Computed values

When a neutral Hf vacancy (14-fold site) in Hf6MnAs2 (space group P31m) (27-atom cell) is calculated with GGA-PBEsol, the largest host-atom relaxation distance is 0.327 angstrom.

We ran r²SCAN on a neutral S interstitial in Cd$_6$S$_5$Se (space group Cm, #8) (24-atom host supercell) and found that its largest host-atom relaxation distance is 1.206 angstrom.

We ran r²SCAN on a neutral Cu interstitial in Na6OTe2 (space group P-3m1) (27-atom cell) and found that its largest host-atom relaxation distance is 0.769 angstrom.

We ran r²SCAN on a neutral Sb interstitial in Sc$_{10}$Ga$_3$Sb$_3$ (space group P-62m, #189) (32-atom host supercell) and found that its largest host-atom relaxation distance is 3.495 angstrom.